Computed values

[DFT (r2SCAN)] HLiO2Pb (Pmn21, orthorhombic): cell volume (Z = 2) = 123.4 Å³
[DFT (r2SCAN)] fluorite-type H2Lu (Fm-3m, cubic): unit cell volume = 124.4 Å³, number of formula units Z = 4
[DFT (PBEsol)] alpha-O4Sr2V: unit cell volume (Z = 2) = 180.3 Å³
[DFT (r2SCAN)] Be2SeTe (Pna21, orthorhombic): unit cell volume = 317.1 Å³, number of formula units Z = 4